DFT results

| formula | space group | case | functional | remark | κ_lat [W/(m K)] | isotope-pure lattice thermal conductivity (LTC) [W/(m K)] | phonon thermal conductivity for a grain size of 100 nm [W/(m K)] | thermal diffusivity of the lattice [mm²/s] | volumetric heat capacity at constant volume [MJ/(m³ K)] | heat-capacity-weighted anharmonic linewidth (% of frequency) |
|---|---|---|---|---|---|---|---|---|---|---|
| KAgNpS3 | Cmcm | at 300 K | DFT-r2SCAN | - | 1.9 | 1.9 | 1.4 | 1.2 | 1.55 | 3.6 |
| SrSn4Se8 | R-3m | at 300 K | r²SCAN+rVV10 | metallic, and in good metals electrons carry most of the heat; the lattice part leaves out scattering by electrons, so may be too high | 1.2 | 1.2 | 0.98 | 0.91 | 1.32 | 3.4 |